According to r²SCANh, BiCuSn3Te5 in P3m1 has a net moment per formula unit of 0.00 μB. According to r²SCAN, Ni3(O2)4 in R-3 has a net moment per formula unit of 1.16 μB. At the r²SCAN+U level, CuMg2WO6 in P1 shows a net moment per formula unit of 0.00 μB. According to r²SCAN, HfV(PO4)3 in R-3 has a net moment per formula unit of 0.00 μB.